Computed values

compound & symmetry & case & functional & remark & result \\
\hline
KLaFe(CN)$_{6}$ & P$\bar{3}$1c, No. 163 & - & r2SCAN shifted to the HSE06 gap & - & long-wavelength limit of the optical refractive index n$_{∞}$ 1.73; optical permittivity ε$_{opt}$ 3.01; real part of the complex refractive index at 589 nm 1.77; birefringence Δn at long wavelengths 0.013; birefringence at 589 nm 0.013; Abbe coefficient 31 \\
SrLa2O4 & Fd-3m & Cr on La's site & HSE & - & ε(0/−) − E$_{v}$ 3.60 eV; E$_{c}$ − ε(0/−) 1.54 eV; ε(−/3−) − E$_{v}$ 4.83 eV; E$_{c}$ − ε(−/3−) 0.31 eV \\
BaLa2Cr2O7 & I4/mmm & - & r2SCAN+U & - & energy above the ground-state hull 0.0 meV/atom; density 6.66 g cm⁻³ \\
MoTeO$_{6}$ & R$\bar{3}$, No. 148 & n-type carriers & HSE06 + spin-orbit coupling & - & S at carrier concentration 1e+18 cm⁻³ and T = 600 K -630 μV K⁻¹; S at carrier concentration 1e+19 cm⁻³ and T = 600 K -433 μV K⁻¹; S at carrier concentration 1e+20 cm⁻³ and T = 600 K -241 μV K⁻¹; S at carrier concentration 1e+21 cm⁻³ and T = 600 K -90 μV K⁻¹ \\
AgScSe2 & Cm & - & r²SCAN & - & mean net atomic charge of Ag from Bader analysis 0.34 e; mean net atomic charge of Sc from Bader analysis 1.81 e; mean net atomic charge of Se from Bader analysis -1.07 e \\
CsZn4(BO3)3 & P2/c & T/K = 600 & r²SCAN & - & 50% quantile of the κ$_{L}$-weighted phonon frequency distribution for a 100 nm grain size 44 cm⁻¹; 90% quantile of the κ$_{L}$-weighted phonon frequency distribution for a 100 nm grain size 138 cm⁻¹ \\
Al$_{4}$SiO$_{8}$ & C2/m, No. 12 & 300 K & r²SCAN & - & a-axis lattice thermal conductivity 17 W/(m K); LTC along the b-axis 41 W/(m K); κ$_{L}$ along c 23 W/(m K) \\
an amorphous solid of 50.0% As, 50.0% Se by atoms & - & - & r2SCAN+rVV10 & a learned potential made the glass; this method failed its lab check; its conductivities tend to be low & Allen-Feldman thermal conductivity at 300 K 0.149 W/(m K); thermal diffusivity at 300 K 0.109 mm²/s \\
Cs$_{4}$AuIBr$_{2}$ & P2/m, No. 10 & - & r2SCAN+rVV10 & - & DOS effective mass m$_{d}$* of the conduction band 1.1 m₀; electron effective density of states (Nc) at 300 K 2.9e+19 cm^-3; gap to the next-higher conduction band 0.36 eV; hole eff. mass 5.7 m₀; m*$_{DOS}$,h 5.1 m₀; valence band effective density of states N$_{v}$ at 300 K 2.9e+20 cm^-3 \\
Pmc21 AlGaN2(100) [wurtzite (11-20)] on F-43m GaP(110) & - & - & r2SCAN+rVV10 with HSE06 band edges & - & band offset VBM(film) − VBM(substrate) -1.57 eV; band offset CBM(film) − CBM(substrate) 0.61 eV \\
BaSn2 & P-3m1 & (10-11) surface, ending in Sn over Ba & r²SCAN & - & azimuthally averaged tensile surface stress 1.0 N/m \\
NpPS$_{4}$ & I4$_{1}$/acd, No. 142 & - & r²SCAN & - & neptunium 6d occupation number per atom 1.8; neptunium 5f occupation number per atom 4.2; Np 5f-band center vs. VBM (occupied states) -0.22 eV; phosphorus 3p occupation number per atom 2.8; sulfur 3p occupation number per atom 4.5; S 3p-band center vs. VBM (occupied states) -3.14 eV \\